Li3P (Fm-3m) by DFT (PBEsol) => unit-cell volume 209.0 Å³, number of formula units Z 4
m-ZrO2 by rev-vdW-DF2 => conventional cell volume (Z = 4) 141.7 Å³
RbCu4Bi3 (P4/mmm) by DFT (PBEsol) => volume of the conventional unit cell (Z = 1) 183.7 Å³, volume per atom 22.96 Å³
Ag3Li2F6 (C2/m) by DFT (PBE) => cell volume V 283.7 Å³, number of atoms in the cell 22
LiNiO2 (C2) by r2SCAN meta-GGA => conventional cell volume 195.8 Å³, number of atoms in the cell 24
CuPdLaCa (Amm2) by r2SCAN meta-GGA => unit cell volume 196.2 Å³, number of atoms in the cell 8, volume per atom 24.53 Å³
ZrSiO4 (Pmc21) by SevenNet-0 (machine-learned potential) => cell volume V (12 atoms) 214.8 Å³
NiPtGeSi (Pmc21) by OFR2 => cell volume V (8 atoms) 112.8 Å³